compound & symmetry & functional & lightness in the CIE L*a*b* color space & a* (CIELAB colour) & CIELAB b* & CIELAB chroma C* \\
\hline
La3SnN2 & Pmmn & r²SCAN+rVV10 & 68 & 0.00 & 1 & 1 \\
Ca3Tl5 & Cmcm & DFT (r2SCAN) & 88 & 0.00 & 5 & 5 \\
Pd5TlP & P4/mmm & DFT (r2SCAN) & 83 & -4 & 5 & 6 \\
Mg2Ga & Cmcm & DFT (r2SCAN) & 93 & 0.00 & -1 & 1 \\